Calculated properties

When Rb4Y3PuO8 [R-3m] is calculated with r²SCAN, the cell volume V (hexagonal axes, 48 atoms) is 837.1 Å³ and the volume per atom is 17.44 Å³.
We ran rVV10 on PbSiCTe [R3m] and found that its conventional cell volume (hexagonal axes, Z = 3) is 328.2 Å³ and its volume per atom is 27.35 Å³.
We ran GGA-PBEsol on InTlF<sub>6</sub> [P-3, No. 147] and found that its unit cell volume is 368.3 Å³, its number of formula units Z is 3 and its volume per atom is 15.35 Å³.
We ran HISS on TaMo<sub>3</sub>Ni<sub>2</sub> [Fmm2, No. 42] and found that its volume of the conventional unit cell (Z = 4) is 337.2 Å³.